{"compound": "Ag2LuGaSe4", "space_group": "No. 82", "method": "PBE0", "lowest optical phonon at the zone centre (negative if imaginary) [cm⁻¹]": 27.62}